Compound & Symmetry & Method & Atomic volume [Å³/atom] \\
\hline
Tl$_2$Cu$_2$MnBr$_6$ & C2/m, monoclinic & r2SCAN+U+rVV10 & 27.9 \\